According to r2SCAN, rhombohedral PbSe [No. 166] has a volume of the unit cell (hexagonal axes) of 176.9 Å³, a number of atoms in the cell of 6 and a volume per atom of 29.49 Å³. According to PBEsol, cubic MgTiIrAl [No. 216] has a unit cell volume (Z = 4) of 237.5 Å³ and a volume per atom of 14.85 Å³. According to PBEsol, MnFeP2 [Pmn21] has a volume of the unit cell (Z = 2) of 88.30 Å³ and a volume per atom of 11.04 Å³. According to PBE, hexagonal Ta2VN3 [No. 174] has a volume of the conventional unit cell (6 atoms) of 65.04 Å³. According to r2SCAN+rVV10, Sr2YbNbO6 [P21/c] has a unit cell volume of 274.0 Å³ and a number of formula units Z of 2. At the PET-OMAD-S (machine-learned potential) level, trigonal CsTiO6Cl [No. 149] shows a cell volume of 136.7 Å³ and a number of formula units Z of 1. At the r2SCAN level, HfMnRh2 [P4/mmm] shows a cell volume V of 62.28 Å³, a number of atoms in the cell of 4 and a volume per atom of 15.57 Å³. At the PET-OMATPES (a learned potential that was trained on r2SCAN), at its own relaxed structure and not DFT's level, rock-salt SrS [Fm-3m] shows a unit-cell volume of 221.2 Å³, a number of atoms in the cell of 8 and a volume per atom of 27.65 Å³. According to r2SCAN, orthorhombic Cu2RhS4 [No. 74] has a cell volume V (28 atoms) of 467.0 Å³ and a volume per atom of 16.68 Å³. At the r2SCAN level, cubic EuY2O4 [No. 227] shows a volume of the unit cell (56 atoms) of 921.8 Å³ and a volume per atom of 16.46 Å³. According to HSE06, tetragonal KAlSnO4 [No. 82] has a cell volume of 252.3 Å³ and a number of atoms in the cell of 14. At the PBE level, rhombohedral BeSnAs2 [No. 160] shows a unit cell volume (hexagonal axes) of 275.0 Å³ and a number of atoms in the cell of 12.